Computed values

compound, symmetry, functional, reflectance (450 nm) [%], reflectance (550 nm) [%], reflectance (633 nm) [%], reflectance (650 nm) [%]
KZnBi, P6₃/mmc, r2SCAN+rVV10, 43, 41, 35, 34
BaRhPF, P4/nmm, r²SCAN, 27, 37, 28, 26
La₃Au₂Ge₄, C2/m, r²SCAN, 44, 46, 48, 49
Ba3Rh4Ge16, I4/mmm, r²SCAN, 54, 52, 54, 54